First-principles data

| Formula | Symmetry | Functional | Theoretical E<sub>g</sub> (with SOC) [eV] |
|---|---|---|---|
| orthorhombic ordered Ta<sub>0.5</sub>Nb<sub>0.5</sub>WS<sub>4</sub> | Pmm2 | HSE | 0.00 |